DFT results

Compound, Symmetry, experiment, Theory, Result
V3PtN, Pm-3m, -, r²SCAN, modulus of rigidity (G) 145 GPa; Young's modulus of elasticity 359 GPa; Poisson's ratio 0.24; ρ 9.82 g cm⁻³; bulk modulus (K) 226 GPa; universal elastic anisotropy index 0.08
Mg2Ag3Al, Cmmm, -, r²SCAN, modulus of rigidity (G) 35.6 GPa; Young's modulus of elasticity 93.1 GPa; Poisson's ratio 0.31; ρ 6.40 g cm⁻³; bulk modulus (K) 81.3 GPa; universal elastic anisotropy index 3.1
CrFe2, P-3m1, -, r²SCAN, modulus of rigidity (G) 99 GPa; Young's modulus of elasticity 253 GPa
BaCuScS3, Cmcm, -, r²SCAN, modulus of rigidity (G) 39 GPa; Young's modulus of elasticity 98 GPa
NaBa2Fe3O7, P-421m, -, r²SCAN+U, modulus of rigidity (G) 32 GPa; Young's modulus of elasticity 87 GPa
Sc3CSe2, C2/m, -, r²SCAN, modulus of rigidity (G) 75.0 GPa; Young's modulus of elasticity 182 GPa; Poisson's ratio 0.21; ρ 4.77 g cm⁻³; bulk modulus (K) 106 GPa; universal elastic anisotropy index 0.12
Pb4SnSe5, R-3m, -, r²SCAN+rVV10, modulus of rigidity (G) 31 GPa; Young's modulus of elasticity 78 GPa
Ca2Rh3CuGe4, P-4m2, -, r²SCAN, modulus of rigidity (G) 24.6 GPa; Young's modulus of elasticity 69.0 GPa; Poisson's ratio 0.40; ρ 6.92 g cm⁻³; bulk modulus (K) 114 GPa; universal elastic anisotropy index 0.91
Hf6ZnGa, P4/mmm, -, r²SCAN, modulus of rigidity (G) 61.5 GPa; Young's modulus of elasticity 156 GPa; Poisson's ratio 0.27; ρ 12.7 g cm⁻³; bulk modulus (K) 112 GPa; universal elastic anisotropy index 0.21
ZrTi2Pd4Sb4, Pm, -, r²SCAN, modulus of rigidity (G) 38.3 GPa; Young's modulus of elasticity 103 GPa; Poisson's ratio 0.35; ρ 8.32 g cm⁻³; bulk modulus (K) 109 GPa; universal elastic anisotropy index 0.31
Sr4Zn6F19, I23, -, r²SCAN, modulus of rigidity (G) 30.0 GPa; Young's modulus of elasticity 78.3 GPa; Poisson's ratio 0.31; ρ 4.85 g cm⁻³; bulk modulus (K) 67.4 GPa; universal elastic anisotropy index 0.10
Ti2In5, P4/mbm, -, r²SCAN, modulus of rigidity (G) 49.6 GPa; Young's modulus of elasticity 123 GPa; Poisson's ratio 0.24; ρ 7.37 g cm⁻³; bulk modulus (K) 79.5 GPa; universal elastic anisotropy index 0.06
CaAuGa2Al, Imm2, -, r²SCAN, modulus of rigidity (G) 37.9 GPa; Young's modulus of elasticity 98.0 GPa; Poisson's ratio 0.29; ρ 6.83 g cm⁻³; bulk modulus (K) 76.9 GPa; universal elastic anisotropy index 0.34
half-Heusler ZrNiGe, -, -, r²SCAN, modulus of rigidity (G) 88 GPa; Young's modulus of elasticity 221 GPa
CaAl4O7 (calcium dialuminate), C2/c, -, r²SCAN, modulus of rigidity (G) 49 GPa; Young's modulus of elasticity 129 GPa
MnCu5Sn2, P4/mmm, -, r²SCAN, modulus of rigidity (G) 24.8 GPa; Young's modulus of elasticity 69.5 GPa; Poisson's ratio 0.40; ρ 8.75 g cm⁻³; bulk modulus (K) 114 GPa; universal elastic anisotropy index 11
KYC8O8, P4/mcc, -, r²SCAN, modulus of rigidity (G) 32.6 GPa; Young's modulus of elasticity 80.2 GPa; Poisson's ratio 0.23; ρ 2.63 g cm⁻³; bulk modulus (K) 43.9 GPa; universal elastic anisotropy index 0.81
Ca2MnPt4Ga3, P-4m2, -, r²SCAN, modulus of rigidity (G) 36.6 GPa; Young's modulus of elasticity 99.4 GPa; Poisson's ratio 0.36; ρ 10 g cm⁻³; bulk modulus (K) 115 GPa; universal elastic anisotropy index 0.27
Sc4HfCu5, P4/mmm, -, r²SCAN, modulus of rigidity (G) 44.7 GPa; Young's modulus of elasticity 117 GPa; Poisson's ratio 0.31; ρ 6.63 g cm⁻³; bulk modulus (K) 102 GPa; universal elastic anisotropy index 0.21
VRh6Ir, P4/mmm, -, r²SCAN, modulus of rigidity (G) 163 GPa; Young's modulus of elasticity 413 GPa; Poisson's ratio 0.26; ρ 13.1 g cm⁻³; bulk modulus (K) 292 GPa; universal elastic anisotropy index 0.29
Ba2Sr3Si4, P21/c, -, r²SCAN, modulus of rigidity (G) 21.8 GPa; Young's modulus of elasticity 54.0 GPa; Poisson's ratio 0.24; ρ 3.68 g cm⁻³; bulk modulus (K) 33.8 GPa; universal elastic anisotropy index 0.72
Th2Mn12P7, P-6, -, r²SCAN, modulus of rigidity (G) 77.1 GPa; Young's modulus of elasticity 182 GPa; Poisson's ratio 0.18; ρ 7.28 g cm⁻³; bulk modulus (K) 95.4 GPa; universal elastic anisotropy index 0.10
NaAg2AsS4, I-42m, -, r²SCAN, modulus of rigidity (G) 10.1 GPa; Young's modulus of elasticity 28.0 GPa; Poisson's ratio 0.39; ρ 3.89 g cm⁻³; bulk modulus (K) 41.2 GPa; universal elastic anisotropy index 1.7
Li2NbF6, P-31m, -, r²SCAN, modulus of rigidity (G) 31.7 GPa; Young's modulus of elasticity 81.6 GPa; Poisson's ratio 0.29; ρ 3.79 g cm⁻³; bulk modulus (K) 63.7 GPa; universal elastic anisotropy index 1.4
InPS4, C2/m, "InPS4 (tetragonal, I-4): density 3.177 g/cm³ (calculated from X-ray cell)", r²SCAN+rVV10, modulus of rigidity (G) 15.0 GPa; Young's modulus of elasticity 38.0 GPa; Poisson's ratio 0.27; ρ 3.33 g cm⁻³; bulk modulus (K) 22.7 GPa; universal elastic anisotropy index 2.2
cubic lanthanum aluminate, -, -, r²SCAN, modulus of rigidity (G) 144 GPa; Young's modulus of elasticity 352 GPa
ZrTi3Nb2Mn12, P-62m, -, r²SCAN, modulus of rigidity (G) 95 GPa; Young's modulus of elasticity 212 GPa
Ag2Cu2O3, I41/amd, -, r²SCAN, modulus of rigidity (G) 18.5 GPa; Young's modulus of elasticity 53.0 GPa; Poisson's ratio 0.43; ρ 7.03 g cm⁻³; bulk modulus (K) 119 GPa; universal elastic anisotropy index 8.2
Pt3Cu2Zn, P-3m1, -, r²SCAN, modulus of rigidity (G) 56.5 GPa; Young's modulus of elasticity 156 GPa; Poisson's ratio 0.38; ρ 15.8 g cm⁻³; bulk modulus (K) 210 GPa; universal elastic anisotropy index 4.8
bcc radium, -, "density 5.5 g/cm³ (bcc, 293.15 K)", r²SCAN, modulus of rigidity (G) 5.1 GPa; Young's modulus of elasticity 12.5 GPa; Poisson's ratio 0.22; ρ 5.17 g cm⁻³; bulk modulus (K) 7.5 GPa; universal elastic anisotropy index 4.0
In3GaSe4, P3m1, -, r²SCAN, modulus of rigidity (G) 12 GPa; Young's modulus of elasticity 29 GPa
RuIrZnGe, F-43m, -, r²SCAN, modulus of rigidity (G) 97.9 GPa; Young's modulus of elasticity 259 GPa; Poisson's ratio 0.32; ρ 13.3 g cm⁻³; bulk modulus (K) 240 GPa; universal elastic anisotropy index 0.08